First-principles data

According to r2SCAN+rVV10, Ge2P2Te5 (P-3m1) (on the lattice of Ge2As2Te5) has a softest optical mode frequency at q = 0 (negative if unstable) of -126.9 cm^-1.
According to DFT-PBEsol, orthorhombic ordered Sc0.5Al0.5N (Pmn21, #31) has a softest optical mode frequency at q = 0 (negative if unstable) of 166.6 cm^-1, an average κL at 300 K of 46.44 W m⁻¹ K⁻¹ and an average lattice thermal conductivity of the isotopically pure crystal at 300 K of 46.46 W m⁻¹ K⁻¹.